Computed values

We ran r2SCAN+rVV10 on SnGeS2 (space group P21/m) and found that its unit cell volume is 363.8 Å³ and its number of atoms in the cell is 16.
We ran rVV10 on Ru6Ti2B (space group Fm-3m, cubic) and found that its unit cell volume is 500.7 Å³ and its number of formula units Z is 4.